Calculated properties

| Compound | Space group | Case | Functional | Linear specific heat coefficient γ [mJ/(mol K²)] | expt. |
|---|---|---|---|---|---|
| RuCo6Zn | P4/mmm | - | PBEsol+DMFT | 65.584 | - |
| Ti$_{3}$O$_{4}$ | I4/mmm, tetragonal | - | PBEsol+DMFT | 6.559 | - |
| CaRuPtSi2 | I-4m2 | - | PBEsol+DMFT | 3.625 | - |
| RuC$_{2}$ | Immm, orthorhombic | - | PBEsol+DMFT | 1.821 | - |
| Nb$_{7}$Fe$_{6}$ μ phase | - | (10$\bar{1}$1) facet, thickness t = 4.2 Å | PBEsol+DMFT | 179.9 | - |
| Hf$_{2}$Ti$_{2}$VSe$_{10}$ | C2/m, monoclinic | - | PBEsol+DMFT | 45.47 | - |
| ScMo$_{5}$ | C2/m, monoclinic | P = 6 GPa | PBEsol+DMFT | 9.882 | - |
| HfZrVTe$_{6}$ | R3, rhombohedral | - | PBEsol+DMFT | 68.490 | - |
| BaYCuNiO$_{5}$ | P4mm, tetragonal | - | PBEsol+DMFT | 32.553 | - |
| NbIr$_{2}$Al | Fm$\bar{3}$m, cubic | - | PBEsol+DMFT | 15.240 | - |
| TiVN$_{2}$ | R$\bar{3}$m, rhombohedral | - | PBEsol+DMFT | 8.632 | - |
| niobium monoxide (NbO) | Pm$\bar{3}$m, cubic | +1.5% [111] uniaxial strain, lateral dimensions fixed | PBEsol+DMFT | 2.642 | unstrained NbO (ordered defect NaCl, Pm-3m): Sommerfeld coefficient = 2.48 mJ/(mol K²) |
| RhGa | Pm$\bar{3}$m, cubic | at the lattice parameters of CoGa | PBEsol+DMFT | 1.250 | - |
| ScIrCoGe | F$\bar{4}$3m, cubic | - | PBEsol+DMFT | 33.880 | - |
| B19 TiPd | Pmma, orthorhombic | - | PBEsol+DMFT | 7.106 | - |
| CaCrMnP$_{2}$ | I$\bar{4}$m2, tetragonal | -3% biaxial strain parallel to (100) | PBEsol+DMFT | 42.095 | - |